{"compound": "a-TbO0.91N0.39 gate dielectric on GaAs", "method": "r²SCAN", "remark": "a learned potential made the glass; this method failed its lab check", "ρ (insulator) [g/cc]": 7.853, "gate dielectric optical permittivity ε_opt": 4.732}
{"compound": "a-Y0.6Ti0.4O1.7 gate dielectric on SiGe", "method": "r²SCAN", "remark": "a learned potential made the glass; this method failed its lab check", "ρ (insulator) [g/cc]": 4.413, "gate dielectric optical permittivity ε_opt": 4.083}
{"compound": "amorphous Mg0.6Al0.4O1.2 on monolayer MoS2", "method": "r²SCAN", "remark": "a learned potential made the glass; this method failed its lab check", "ρ (insulator) [g/cc]": 2.823, "gate dielectric optical permittivity ε_opt": 2.707}
{"compound": "a-ScTaO4 gate dielectric on GaN", "method": "r²SCAN", "remark": "a learned potential made the glass", "ρ (insulator) [g/cc]": 5.611, "gate dielectric optical permittivity ε_opt": 3.879}
{"compound": "a-HfO2 gate dielectric on 3C-SiC", "method": "r²SCAN", "remark": "a learned potential made the glass; this method failed its lab check", "ρ (insulator) [g/cc]": 8.912, "gate dielectric optical permittivity ε_opt": 4.128}
{"compound": "a-Si0.9Zr0.1O2 gate dielectric on GaAs", "method": "r²SCAN", "remark": "a learned potential made the glass; this method failed its lab check", "ρ (insulator) [g/cc]": 2.468, "gate dielectric optical permittivity ε_opt": 2.275}
{"compound": "amorphous Ge0.5Si0.5O1.22N0.52 on 4H-SiC", "method": "r²SCAN", "remark": "a learned potential made the glass", "ρ (insulator) [g/cc]": 3.251, "gate dielectric optical permittivity ε_opt": 2.852}
{"compound": "a-Hf0.9Be0.1O1.9 gate dielectric on GaN", "method": "r²SCAN", "remark": "a learned potential made the glass", "ρ (insulator) [g/cc]": 8.677, "gate dielectric optical permittivity ε_opt": 4.066}
{"compound": "a-Al0.5Hf0.5O1.07N0.46 gate dielectric on 4H-SiC", "method": "r²SCAN", "remark": "a learned potential made the glass", "ρ (insulator) [g/cc]": 6.771, "gate dielectric optical permittivity ε_opt": 4.158}